First-principles data

- BrINaTl [R3m]: r2SCAN shifted to the HSE06 gap with spin–orbit coupling refractive index at long wavelengths 2.11, electronic permittivity 4.45, refractive index at 589 nm 2.23, birefringence at long wavelengths 0.119, birefringence at 589 nm 0.148, Abbe number 12
- Ca2CuIn3 [Pmm2]: DFT-r2SCAN reflectance (450 nm) 50 %, reflectance (550 nm) 56 %, reflectance (633 nm) 66 %, reflectance (650 nm) 69 %
- As2Pd4Sr [P4_2/mnm]: r2SCAN with the coupling to phonons Sommerfeld coefficient γ in r2SCAN 8.98 mJ/(mol K²)
- AlCo2Ga [P4/mmm]: DFT-r2SCAN absorption of a small sphere in water (400 to 700 nm) 18 μm²/μm³, absorption of a small sphere in water (700 to 1350 nm) 5.7 μm²/μm³
- BiP2Pd7 [I4/mmm]: DFT-r2SCAN plasma frequency 4.20 eV, rms Fermi velocity 4.74 ×10⁵ m/s, resistivity times mean free path 14.3 ×10⁻¹⁶ Ω m², lowest plasma frequency 1.63 eV, highest plasma frequency 5.01 eV, resistivity times mean free path along best axis 10.0 ×10⁻¹⁶ Ω m²
- Ni2Co8Pt [C2/m]: DFT-r2SCAN density 10.56 g/cm³, mean distance to the nearest neighbour 2.424 Å, lattice constant a 12.84 Å, lattice constant b 3.607 Å, lattice constant c 5.481 Å, β of the conventional cell 103.6 °
- AlInMnTe4 [I-4]: r2SCAN+rVV10 and PBEsol+U elastic constant (C11) 41.9 GPa, elastic constant (C12) 19.2 GPa, elastic constant (C13) 26.3 GPa, elastic constant (C33) 44.8 GPa, elastic constant (C44) 22.8 GPa, elastic constant (C66) 17.9 GPa
- C5Nb2Ta4 [C2/m]: DFT-r2SCAN formation energy -0.71 eV/atom